[r2SCAN with HSE06 band edges] AgLa₃O₆ (P2/m), point defect V_La, 2n site at (0.39, 0.5, 0.23), chemical potentials fixed by the decomposition phases (remark: further charges may be stable): formation energy with Fermi level at valence band top (charge +1) = 2.61 eV, formation energy with Fermi level at valence band top (charge 0) = 3.71 eV, formation energy with Fermi level at valence band top (charge -1) = 5.22 eV, formation energy with Fermi level at valence band top (charge -2) = 7.43 eV, formation energy with Fermi level at valence band top (charge -3) = 8.83 eV
[HSE06+D3(BJ)] sulphur trioxide (P2₁/c), -2% [001] uniaxial strain: calculated smallest direct gap = 7.563 eV
[r2SCAN] Au₂RhZn₃ (P4/mmm), neutral point defect V_Zn (14-fold site), 24-atom supercell, referenced to the pure elements: defect formation energy = 0.7 eV
[PBEsol] Mg₂O₃Zn (Immm), +0.8% [001] uniaxial strain: volume = 10 Å³/atom
[r2SCAN with HSE06 band edges] BeS₄Zn₃ (I4̄2m), point defect Sᵢ: transition level above valence band (+2/+1) = 0.19 eV, transition level below conduction band (+2/+1) = 3.81 eV, transition level above valence band (+1/0) = 0.69 eV, transition level below conduction band (+1/0) = 3.31 eV, transition level above valence band (0/-2) = 3.45 eV, transition level below conduction band (0/-2) = 0.55 eV
[r2SCAN] Au₃La₂Sn (Pmm2): states at Fermi level with spin-orbit coupling = 0.54 per eV per atom
[r2SCAN] O₁₂PtSc₆ (R3̄): net moment = 0.1 μB/atom
[G0W0 with spin-orbit coupling] Zn5TeS4 (R3m): calculated band gap = 1.3 eV
[r2SCAN+U shifted to the HSE06 gap] Co₃F₅O (Cm): refractive index at long wavelengths = 1.81, electronic permittivity = 3.28, refractive index at 589 nm = 1.93, birefringence at long wavelengths = 0.459, birefringence at 589 nm = 0.663, onset of direct absorption at 1 per μm = 2.69 eV
[r2SCAN+rVV10 with HSE06 band edges] Sn(IO3)4 (P-1), Cr on Sn's site: transition level above valence band (+2/+1) = 0.64 eV, transition level below conduction band (+2/+1) = 3.57 eV, transition level above valence band (+1/0) = 1.12 eV, transition level below conduction band (+1/0) = 3.08 eV, transition level above valence band (0/-1) = 1.62 eV, transition level below conduction band (0/-1) = 2.59 eV
[HSE06 with spin–orbit coupling] cubic germanium telluride: undoped conductivity over relaxation time (300 K) = 0.0097 ×10¹⁸ per Ω m s, undoped conductivity over relaxation time (600 K) = 0.70 ×10¹⁸ per Ω m s, undoped conductivity over relaxation time (900 K) = 4.7 ×10¹⁸ per Ω m s
[r2SCAN] tungsten monohydride (P6₃/mmc): states at the Fermi level per eV per atom of its element (W 5d) = 0.55, states at the Fermi level per eV per atom of its element (H 1s) = 0.007